r2SCAN meta-GGA gives Co2MoB4 (space group Immm) a cell volume V (Z = 2) of 113.4 Å³ and a volume per atom of 8.100 Å³.

r2SCAN meta-GGA gives PbTh2N2 (space group I4/mmm) a unit-cell volume (Z = 2) of 239.3 Å³.

PET-OMat-S (machine-learned potential) predicts that Al5GaP6 (space group C2/m) has a unit-cell volume of 392.1 Å³ and a number of atoms in the cell of 24.

Stillinger-Weber (force field) gives Zn2TeSe (space group P-4m2) a unit cell volume of 204.7 Å³, a number of formula units Z of 2 and a volume per atom of 25.59 Å³.

HSE06 hybrid DFT gives Ir2BaO6 (space group P-31m) a volume of the unit cell (Z = 1) of 134.9 Å³.

r2SCAN meta-GGA predicts that Rh9CrTi2 (space group P4/mmm) has a unit-cell volume of 165.6 Å³ and a number of formula units Z of 1.

MACE-MPA-0 (machine-learned potential) predicts that AlY4Se2 (space group Cmcm) has a cell volume V of 740.3 Å³ and a number of formula units Z of 4.

r2SCAN meta-GGA gives Al4NPAs2 (space group Amm2) a conventional cell volume (16 atoms) of 297.6 Å³.

r2SCAN meta-GGA gives AlAg2Ca3 (space group P4/mmm) a cell volume V of 151.5 Å³, a number of formula units Z of 1 and a volume per atom of 25.26 Å³.

GFN1-xTB (tight binding) predicts that Ga5NAs4 (space group R3m) has a cell volume (hexagonal axes) of 651.3 Å³, a number of atoms in the cell of 30 and a volume per atom of 21.71 Å³.

HSE06 hybrid DFT predicts that Mn3V6TiZr2 (space group Immm) has a unit cell volume of 337.0 Å³ and a number of formula units Z of 2.

MACE-MPA-0 (machine-learned potential) predicts that Ag4Au3Sr2 (space group Fmmm) has a cell volume (Z = 4) of 807.8 Å³.